Simulation summary

Task: estimate the r²SCAN+rVV10 result for triclinic C18H20N2Se2 (P-1, No. 2).
Answer: elastic shear modulus 5.4 GPa, E-modulus 14.0 GPa, Poisson's ratio σ 0.31, volumetric mass density 1.75 g/cm³, hydrostatic bulk modulus 11.0 GPa and universal elastic anisotropy (AU) 3.9

Q: What does r2SCAN give for orthorhombic ordered ScHf0.25Zr0.75 (Pmn2_1, No. 31)?
A: The elastic shear modulus is 38.6 GPa, the E-modulus is 98.9 GPa, the Poisson's ratio σ is 0.28, the volumetric mass density is 5.50 g/cm³, the hydrostatic bulk modulus is 74.8 GPa and the universal elastic anisotropy (AU) is 0.05.

Task: estimate the r2SCAN result for orthorhombic Sn2InMg6 (Immm, No. 71).
Answer: elastic shear modulus 15.5 GPa, E-modulus 41.7 GPa, Poisson's ratio σ 0.35, volumetric mass density 4.01 g/cm³, hydrostatic bulk modulus 46.2 GPa and universal elastic anisotropy (AU) 0.65

Task: estimate the r²SCAN+rVV10 result for SrLaMgTaO6 (Pc).
Answer: elastic shear modulus 85 GPa and E-modulus 215 GPa

Task: estimate the r2SCAN result for hexagonal Mn3Sc2Si (P6_3/mmc, No. 194).
Answer: elastic shear modulus 71.3 GPa, E-modulus 164 GPa, Poisson's ratio σ 0.15, volumetric mass density 4.86 g/cm³, hydrostatic bulk modulus 78.1 GPa and universal elastic anisotropy (AU) 0.01

Task: estimate the r2SCAN result for Li8Sm7Ge10 (Cmmm).
Answer: elastic shear modulus 52.6 GPa, E-modulus 125 GPa, Poisson's ratio σ 0.19, volumetric mass density 6.17 g/cm³, hydrostatic bulk modulus 65.9 GPa and universal elastic anisotropy (AU) 0.31

Task: estimate the r2SCAN result for orthorhombic Ag3Zr (Pmmn, No. 59).
Answer: elastic shear modulus 37.6 GPa, E-modulus 102 GPa, Poisson's ratio σ 0.36, volumetric mass density 9.43 g/cm³, hydrostatic bulk modulus 120 GPa and universal elastic anisotropy (AU) 0.58

Task: estimate the r²SCAN+rVV10 result for monoclinic GeIr2Se5 (P2/m, No. 10).
Answer: elastic shear modulus 34.2 GPa, E-modulus 84.7 GPa, Poisson's ratio σ 0.24, volumetric mass density 8.29 g/cm³, hydrostatic bulk modulus 39.1 GPa and universal elastic anisotropy (AU) 3.2

Q: What does r2SCAN give for cubic RuTlO3 (Fd-3m, No. 227)?
A: The elastic shear modulus is 79 GPa and the E-modulus is 195 GPa.

Task: estimate the r2SCAN result for Y5ScN6 (C2/m).
Answer: elastic shear modulus 131 GPa and E-modulus 315 GPa

Q: What does r2SCAN give for CaYPd2Al4 (Amm2)?
A: The elastic shear modulus is 43.0 GPa, the E-modulus is 109 GPa, the Poisson's ratio σ is 0.27, the volumetric mass density is 4.81 g/cm³, the hydrostatic bulk modulus is 72.6 GPa and the universal elastic anisotropy (AU) is 0.84.

Task: estimate the r2SCAN result for alpha-germanium.
Answer: elastic shear modulus 55 GPa and E-modulus 132 GPa
In the lab, it shows a shear modulus of 54.8 GPa and a Young's modulus of 133 GPa (polycrystal, 298 K).

Q: What does r2SCAN give for cubic TaZr3C4 (Pm-3m, No. 221)?
A: The elastic shear modulus is 197 GPa and the E-modulus is 470 GPa.

Q: What does r2SCAN give for orthorhombic Ti4C2As (Cmcm, No. 63)?
A: The elastic shear modulus is 120 GPa, the E-modulus is 297 GPa, the Poisson's ratio σ is 0.24, the volumetric mass density is 5.37 g/cm³, the hydrostatic bulk modulus is 189 GPa and the universal elastic anisotropy (AU) is 0.33.

Task: estimate the r²SCAN+rVV10 result for La4SiO2 (Cmcm).
Answer: elastic shear modulus 43 GPa and E-modulus 110 GPa

Task: estimate the r2SCAN result for monoclinic CoMnY2Si2C (Cm, No. 8).
Answer: elastic shear modulus 80.4 GPa, E-modulus 195 GPa, Poisson's ratio σ 0.21, volumetric mass density 5.44 g/cm³, hydrostatic bulk modulus 113 GPa and universal elastic anisotropy (AU) 0.41

Task: estimate the r2SCAN result for orthorhombic Zn2PdMgBa (Imm2, No. 44).
Answer: elastic shear modulus 17.5 GPa, E-modulus 46.8 GPa, Poisson's ratio σ 0.34, volumetric mass density 5.82 g/cm³, hydrostatic bulk modulus 47.8 GPa and universal elastic anisotropy (AU) 0.50

Q: What does r2SCAN give for orthorhombic BiTaTi6 (Amm2, No. 38)?
A: The elastic shear modulus is 40.3 GPa, the E-modulus is 108 GPa, the Poisson's ratio σ is 0.34, the volumetric mass density is 7.68 g/cm³, the hydrostatic bulk modulus is 111 GPa and the universal elastic anisotropy (AU) is 2.0.

Task: estimate the r2SCAN result for ZnSi2PN5 (P21).
Answer: elastic shear modulus 107 GPa and E-modulus 261 GPa

Q: What does r2SCAN give for tetragonal ordered PdI1.5Br0.5 (P-4, No. 81)?
A: The elastic shear modulus is 6 GPa and the E-modulus is 17 GPa.

Q: What does r2SCAN give for Zr6Bi2P (P-62m)?
A: The elastic shear modulus is 53.3 GPa, the E-modulus is 138 GPa, the Poisson's ratio σ is 0.30, the volumetric mass density is 8.31 g/cm³, the hydrostatic bulk modulus is 113 GPa and the universal elastic anisotropy (AU) is 0.21.

Task: estimate the r2SCAN result for Sc2AgSi3 (Fmmm).
Answer: elastic shear modulus 52.2 GPa, E-modulus 134 GPa, Poisson's ratio σ 0.28, volumetric mass density 4.43 g/cm³, hydrostatic bulk modulus 95.2 GPa and universal elastic anisotropy (AU) 0.50

Task: estimate the r2SCAN result for tetragonal Zn4Au3RhLa2 (P-4m2, No. 115).
Answer: elastic shear modulus 18.2 GPa, E-modulus 51.5 GPa, Poisson's ratio σ 0.41, volumetric mass density 10.2 g/cm³, hydrostatic bulk modulus 99.1 GPa and universal elastic anisotropy (AU) 1.5

Q: What does r²SCAN+rVV10 give for monoclinic barium tellurite (BaTeO3) (P2_1/m, No. 11)?
A: The elastic shear modulus is 26 GPa and the E-modulus is 67 GPa.

Q: What does r²SCAN+rVV10 give for rhombohedral SnAg2Cl6 (R-3, No. 148)?
A: The elastic shear modulus is 10 GPa and the E-modulus is 25 GPa.

Task: estimate the r²SCAN+rVV10 result for rhombohedral AlMgC (R-3m, No. 166).
Answer: elastic shear modulus 47.0 GPa, E-modulus 122 GPa, Poisson's ratio σ 0.30, volumetric mass density 2.57 g/cm³, hydrostatic bulk modulus 98.3 GPa and universal elastic anisotropy (AU) 5.3

Task: estimate the r2SCAN result for Tb3CuSiSe7 (P63).
Answer: elastic shear modulus 30.6 GPa, E-modulus 78.9 GPa, Poisson's ratio σ 0.29, volumetric mass density 6.70 g/cm³, hydrostatic bulk modulus 60.9 GPa and universal elastic anisotropy (AU) 0.47
As measured, Tb3CuSiSe7 (P63) has a density of 6.595 g/cm³ (hexagonal, calculated from X-ray cell).

Task: estimate the r2SCAN result for monoclinic lithium metaphosphate (LiPO3) (P2_1/c, No. 14).
Answer: elastic shear modulus 18.3 GPa, E-modulus 46.8 GPa, Poisson's ratio σ 0.28, volumetric mass density 2.40 g/cm³, hydrostatic bulk modulus 33.8 GPa and universal elastic anisotropy (AU) 2.2
Experiment gives LiPO3 (amorphous) a Young's modulus of 46.3 GPa (293 K), a Poisson's ratio of 0.28 (293 K) and a bulk modulus of 35.1 GPa (293 K). Experiment gives LiPO3 (phase not stated) a density of 2.55 g/cm³ (powder, 293 K).

Task: estimate the r2SCAN result for tetragonal AlZnNi2 (P4/mmm, No. 123).
Answer: elastic shear modulus 55.7 GPa, E-modulus 151 GPa, Poisson's ratio σ 0.35, volumetric mass density 7.47 g/cm³, hydrostatic bulk modulus 172 GPa and universal elastic anisotropy (AU) 8.9

Q: What does r2SCAN give for rhombohedral Ir8Y3Ca (R3m, No. 160)?
A: The elastic shear modulus is 83 GPa and the E-modulus is 220 GPa.

Q: What does r²SCAN+rVV10 give for tetragonal Tb2SbN (P4/nmm, No. 129)?
A: The elastic shear modulus is 23 GPa and the E-modulus is 63 GPa.

Q: What does r2SCAN give for monoclinic CsSb2F7 (C2/c, No. 15)?
A: The elastic shear modulus is 10 GPa and the E-modulus is 25 GPa.